DFT results

Bi2SnTe4 in R-3m, no. 166 by rev-vdW-DF2 → unit cell volume (hexagonal axes, 21 atoms) 713.0 Å³, volume per atom 33.95 Å³
vacancy-ordered double perovskite Cs2PtI6 by r²SCAN → unit cell volume (Z = 4) 1548 Å³
KSr2ScCu2Zn2 in P-6m2, no. 187 by r2SCAN+rVV10 → unit cell volume (8 atoms) 244.2 Å³
TaVS5 in P21/m by PBEsol → unit cell volume (Z = 2) 360.3 Å³
Hf3Si2N6 in R-3m, no. 166 by r²SCAN → unit cell volume (hexagonal axes) 352.1 Å³, number of formula units Z 3, volume per atom 10.67 Å³
CuAlSTe in I212121 by PET-OMAD-S (machine-learned potential) → unit cell volume (Z = 4) 354.3 Å³, volume per atom 22.15 Å³
CsNaCd8Sb6 in Pmmm, no. 47 by MACE-MPA-0 (machine-learned potential) → unit cell volume (16 atoms) 513.5 Å³
hexagonal close-packed Li by PET-OMAD-S (machine-learned potential) → unit cell volume 40.51 Å³, number of atoms in the cell 2
Au in Fm-3m, no. 225 by vdW-DF2 → unit cell volume (4 atoms) 81.79 Å³, volume per atom 20.45 Å³
Th4PdAg in I422, no. 97 by r²SCAN → unit cell volume (Z = 2) 327.4 Å³, volume per atom 27.28 Å³
RhCuPt3 in I4mm, no. 107 by PET-OMat-S (machine-learned potential) → unit cell volume (Z = 2) 148.2 Å³
Bi2GeO5 in Cmc21, no. 36 by HSE06 → unit cell volume 475.8 Å³, number of formula units Z 4, volume per atom 14.87 Å³
ScSbS4 in I-4, no. 82 by r2SCAN+rVV10 → unit cell volume (Z = 2) 333.4 Å³
Cu2ZnSiO4 in I-4, no. 82 by PBEsol → unit cell volume (16 atoms) 176.4 Å³
ZrMnGaC in P-6m2, no. 187 by MACE-MPA-0 (machine-learned potential) → unit cell volume (Z = 2) 111.0 Å³
Ge(TeO3)2 in P21, no. 4 by r²SCAN → unit cell volume (18 atoms) 259.7 Å³
YAu5 in P-62m, no. 189 by HISS → unit cell volume 114.4 Å³, number of formula units Z 1
Hg2Te in P-3m1, no. 164 by r²SCAN → unit cell volume (3 atoms) 83.46 Å³
YCo2Ir3 in Cmmm, no. 65 by PBEsol → unit cell volume 182.2 Å³, number of formula units Z 2
NiZnSe2 in R-3m, no. 166 by PET-OMat-S (machine-learned potential) → unit cell volume (hexagonal axes) 208.6 Å³, number of formula units Z 3
Si2N2O in Cmc21, no. 36 by PET-OMAD-S (machine-learned potential) → unit cell volume 239.8 Å³, number of atoms in the cell 20, volume per atom 11.99 Å³
alpha-HgS by PET-MAD-S 1.6+D3(BJ) (machine-learned potential) → unit cell volume (Z = 3) 143.5 Å³, volume per atom 23.92 Å³
In3TaO7 in P-1, no. 2 by HSE06 → unit cell volume 271.3 Å³, number of atoms in the cell 22
SrCaHfIrO6 in I-4 by MACE-MPA-0 (machine-learned potential) → unit cell volume 258.0 Å³, number of formula units Z 2, volume per atom 12.90 Å³
HfS2 in R-3m, no. 166 by SevenNet-l3i5+D3(BJ) (machine-learned potential) → unit cell volume (hexagonal axes) 198.6 Å³, number of formula units Z 3
Ta4SnAs5 in Cm, no. 8 by r2SCAN+rVV10 → unit cell volume (160 atoms) 2989 Å³, volume per atom 18.68 Å³
Ag7Te4 in P4332, no. 212 by r2SCAN+rVV10 → unit cell volume (44 atoms) 1066 Å³, volume per atom 24.22 Å³
AgTe in Pbca, no. 61 by r2SCAN+rVV10 → unit cell volume 432.5 Å³, number of atoms in the cell 16
BaCuSn3 in I4mm, no. 107 by r2SCAN+rVV10 → unit cell volume (10 atoms) 264.4 Å³
ZrPtSi in F-43m, no. 216 by PET-OMat-S+D3(BJ) (machine-learned potential) → unit cell volume 223.3 Å³, number of atoms in the cell 12
K2Fe2Nb4O13 in C2/m, no. 12 by PBE+U → unit cell volume 619.5 Å³, number of atoms in the cell 42
CdO in P42/mnm, no. 136 by PBEsol → unit cell volume 134.5 Å³, number of atoms in the cell 8, volume per atom 16.82 Å³